Simulation summary

r2SCAN with HSE06 band edges predicts that F on O's site in BiScO3 (C2/c) (site 8f at 0.15 0.03 0.83, in the growth that favours it most) has a formation energy E$_f$ of the defect with charge +1 for a Fermi level at the top of the valence band of -2.22 eV, a formation energy E$_f$ of the defect with charge 0 for a Fermi level at the top of the valence band of 1.27 eV and a formation energy E$_f$ of the defect with charge -1 for a Fermi level at the top of the valence band of 4.84 eV.

r2SCAN+rVV10 with HSE06 band edges gives antisite Mg on the Cd sublattice in ordered Mg$_{0.2}$Cd$_{0.8}$Te (I$\bar{4}$m2, no. 119) (4e site at (0, 0, 0.4), most favorable growth conditions for the defect) a formation energy E$_f$ of the defect with charge 0 for a Fermi level at the top of the valence band of 0.01 eV.

r2SCAN with HSE06 band edges gives O vacancy in AgCuAl2O4 (P-6m2) (site 2g at 0 0 0.18, in the growth that favours it most) (remark: further charges may be stable) a formation energy E$_f$ of the defect with charge +2 for a Fermi level at the top of the valence band of 2.85 eV, a formation energy E$_f$ of the defect with charge +1 for a Fermi level at the top of the valence band of 3.13 eV and a formation energy E$_f$ of the defect with charge 0 for a Fermi level at the top of the valence band of 3.87 eV.

r2SCAN with HSE06 band edges predicts that a Mg-site vacancy in Ba$_2$Mg(BO$_3$)$_2$ (R$\bar{3}$m, no. 166) (at the chemical potential limit most favorable to the defect) has a formation energy E$_f$ of the defect with charge +2 for a Fermi level at the top of the valence band of 4.86 eV, a formation energy E$_f$ of the defect with charge +1 for a Fermi level at the top of the valence band of 5.17 eV, a formation energy E$_f$ of the defect with charge 0 for a Fermi level at the top of the valence band of 4.58 eV, a formation energy E$_f$ of the defect with charge -1 for a Fermi level at the top of the valence band of 4.62 eV and a formation energy E$_f$ of the defect with charge -2 for a Fermi level at the top of the valence band of 6.01 eV.

r2SCAN with HSE06 band edges predicts that V on Cu's site in SrCuSF (P4/nmm) (in the growth that favours it most) (remark: further charges may be stable) has a formation energy E$_f$ of the defect with charge +2 for a Fermi level at the top of the valence band of 0.99 eV, a formation energy E$_f$ of the defect with charge +1 for a Fermi level at the top of the valence band of 1.61 eV, a formation energy E$_f$ of the defect with charge 0 for a Fermi level at the top of the valence band of 3.41 eV, a formation energy E$_f$ of the defect with charge -1 for a Fermi level at the top of the valence band of 5.69 eV and a formation energy E$_f$ of the defect with charge -2 for a Fermi level at the top of the valence band of 8.69 eV.

r2SCAN with HSE06 band edges predicts that a Zn-site vacancy in ordered ZnSe$_{0.8}$S$_{0.2}$ (R3m, no. 160) (under growth conditions most conducive to the defect, on the 3a site at (0, 0, 0.2)) (remark: further charges may be stable) has a formation energy E$_f$ of the defect with charge +4 for a Fermi level at the top of the valence band of 2.57 eV, a formation energy E$_f$ of the defect with charge +3 for a Fermi level at the top of the valence band of 1.93 eV, a formation energy E$_f$ of the defect with charge +2 for a Fermi level at the top of the valence band of 1.82 eV, a formation energy E$_f$ of the defect with charge 0 for a Fermi level at the top of the valence band of 2.22 eV, a formation energy E$_f$ of the defect with charge -1 for a Fermi level at the top of the valence band of 2.31 eV and a formation energy E$_f$ of the defect with charge -2 for a Fermi level at the top of the valence band of 3.41 eV.

r2SCAN with HSE06 band edges predicts that Fe replacing Cu in CaCu$_2$O$_4$ (I4$_1$/a, no. 88) (reservoirs: phases into which the host would decompose) has a formation energy E$_f$ of the defect with charge +1 for a Fermi level at the top of the valence band of -1.13 eV and a formation energy E$_f$ of the defect with charge 0 for a Fermi level at the top of the valence band of 0.49 eV.

r2SCAN with HSE06 band edges gives a Co-site vacancy in half-Heusler titanium cobalt antimonide (F$\bar{4}$3m, no. 216) (at the chemical potential limit most favorable to the defect) a formation energy E$_f$ of the defect with charge +3 for a Fermi level at the top of the valence band of 0.57 eV, a formation energy E$_f$ of the defect with charge +2 for a Fermi level at the top of the valence band of 0.32 eV, a formation energy E$_f$ of the defect with charge +1 for a Fermi level at the top of the valence band of 0.12 eV and a formation energy E$_f$ of the defect with charge -1 for a Fermi level at the top of the valence band of 2.44 eV.

r2SCAN with HSE06 band edges predicts that Cl replacing O in Ag$_2$BiO$_3$ (Pnn2, no. 34) (4c site at fractional coordinates (0.11, 0.71, 0.51), chemical potentials from the compound's predicted decomposition products) (remark: further charges may be stable) has a formation energy E$_f$ of the defect with charge -1 for a Fermi level at the top of the valence band of 2.30 eV.

r2SCAN with HSE06 band edges predicts that O vacancy in BaGa2Ge2O8 (P21/c) (site 4e at 0.01 0.08 0.3, in the growth that favours it most) (remark: further charges may be stable) has a formation energy E$_f$ of the defect with charge +2 for a Fermi level at the top of the valence band of -3.86 eV, a formation energy E$_f$ of the defect with charge +1 for a Fermi level at the top of the valence band of -0.86 eV and a formation energy E$_f$ of the defect with charge 0 for a Fermi level at the top of the valence band of 0.77 eV.

r2SCAN with HSE06 band edges gives an O-site vacancy in double perovskite Sr$_2$DyNbO$_6$ (4e site at (0.18, 0.02, 0.27), most favorable growth conditions for the defect) (remark: further charges may be stable) a formation energy E$_f$ of the defect with charge +2 for a Fermi level at the top of the valence band of -6.02 eV, a formation energy E$_f$ of the defect with charge +1 for a Fermi level at the top of the valence band of -2.47 eV and a formation energy E$_f$ of the defect with charge 0 for a Fermi level at the top of the valence band of 1.90 eV.

r2SCAN with HSE06 band edges predicts that K replacing Ba in BaMgO$_2$ (Cmcm, no. 63) (at the chemical potential limit most favorable to the defect) (remark: further charges may be stable) has a formation energy E$_f$ of the defect with charge 0 for a Fermi level at the top of the valence band of 0.92 eV and a formation energy E$_f$ of the defect with charge -1 for a Fermi level at the top of the valence band of 1.73 eV.